We ran r2SCAN+rVV10 on amorphous Si–O (91 at.% Si and 9 at.% O, density 2.358 g/cm³) (remark: a learned potential made the glass) and found that its Young's modulus is 114.316 GPa, its mean coordination is 3.813, its mean bond length is 2.283 Å, its formation energy is -0.117 eV/atom and its pressure is 1.274 GPa.
We ran r2SCAN+rVV10 on amorphous silicon-nitrogen (61 at.% Si and 39 at.% N, density 2.618 g/cm³) (remark: a learned potential made the glass) and found that its Young's modulus is 173.087 GPa, its mean coordination is 3.593, its mean bond length is 1.974 Å, its formation energy is -0.576 eV/atom and its pressure is -4.052 GPa.
We ran r2SCAN+rVV10 on AgMgBe2AlTe5 (space group P1, No. 1) and found that its Young's modulus is 59 GPa.
When amorphous Si0.514N0.486:H (30 at.% H, density 2.530 g/cm³) is calculated with r2SCAN+rVV10 (remark: a learned potential made the glass), the Young's modulus is 144.977 GPa, the mean bond length is 1.776 Å, the formation energy is -0.618 eV/atom and the pressure is 4.033 GPa.
We ran r2SCAN+rVV10 on amorphous silicon-carbon (5 at.% Si and 95 at.% C, density 2.985 g/cm³) (remark: a learned potential made the glass) and found that its Young's modulus is 560 GPa, its mean coordination is 3.70, its mean bond length is 1.570 Å, its formation energy is 0.640 eV/atom and its pressure is 2.1 GPa.
When amorphous Si63C29N8 at 2.668 g/cm³ is calculated with r2SCAN+rVV10 (remark: a learned potential made the glass), the Young's modulus is 203 GPa, the mean bond length is 2.035 Å, the formation energy is 0.0555 eV/atom and the pressure is -5.0 GPa.